First-principles data

| compound | space group | method | remark | result |
|---|---|---|---|---|
| As3 Ca1 Cu4 | P4/mmm | r2SCAN | - | unit-cell volume 133.4 Å³; number of atoms in the cell 8 |
| lithium peroxide (LiO) | C2/m | PBEsol | - | unit-cell volume 70.61 Å³; number of atoms in the cell 8; volume per atom 8.826 Å³ |
| Al2 Cu1 Ir1 | Fm$\bar{3}$m | r2SCAN+rVV10 | - | unit-cell volume (16 atoms) 211.6 Å³ |
| Ga2 S1 Se2 | Cm | HSE06+D3(BJ) | - | unit-cell volume 425.5 Å³; number of formula units Z 4; volume per atom 21.27 Å³ |
| TeSeO6 | R-3 | PBEsol | - | unit-cell volume (hexagonal axes) 255.2 Å³; number of atoms in the cell 24 |
| Mg1 Mn3 Te4 | P$\bar{4}$3m | r2SCAN | not the ground state | unit-cell volume 262.1 Å³; number of formula units Z 1 |
| Al2 O7 Sn2 | C2/c | SevenNet-l3i5 (machine-learned potential) | - | unit-cell volume (44 atoms) 591.3 Å³ |
| Pd3 Sb4 Zr3 | I$\bar{4}$3d | r2SCAN | - | unit-cell volume 835.6 Å³; number of formula units Z 4 |